Calculated properties

Crystal, Symmetry, System, Functional, Result
Ge2Si, P3m1, -, GFN1-xTB (tight binding), volume 23.5 Å^3/atom
Ti5Ru6Sb, Immm, -, r2SCAN, bare intraband plasma frequency ħω_p 2.58 eV; smallest eigenvalue of the unscreened plasma frequency tensor 2.34 eV; energy of the lowest-lying plasmon 14.70 eV; fraction of incident sunlight absorbed by an opaque specimen 44 %; daylight transmittance of a 10 nm film 12 %; spectral extent of optical hyperbolicity 0.00 eV
SnNb3S6, P6_3/mcm, electron transport, HSE06 + spin-orbit coupling, thermoelectric power at 900 K and a carrier density of 1e+18 cm⁻³ 32 uV/K; thermoelectric power at 900 K and a carrier density of 1e+19 cm⁻³ 32 uV/K; thermoelectric power at 900 K and a carrier density of 1e+20 cm⁻³ 32 uV/K; thermoelectric power at 900 K and a carrier density of 1e+21 cm⁻³ 41 uV/K
FeNiAl12, Amm2, -, r2SCAN, Drude plasma energy ħΩ_p 4.00 eV; r.m.s. Fermi speed 4.62 ×10⁵ m/s; electrical resistivity times electron MFP 15.7 ×10⁻¹⁶ Ω m²; lowest plasma frequency ω_p 3.95 eV; maximum plasma energy ħω_p 4.04 eV; figure of merit ρλ along the optimal transport axis 15.2 ×10⁻¹⁶ Ω m²